1. manganese copper germanide (Mn₅CuGe₂) (space group Amm2): HSE06 hybrid DFT (remark: doubtful) cell volume V 256.4 Å³, number of atoms in the cell 16, volume per atom 16.02 Å³